First-principles data

We ran RPA@r2SCAN on Cr3MoRu2 (space group #166) and found that its mixing energy relative to Cr2Ru and Mo2Ru in the Fd-3m structure is 24.94 meV per atom.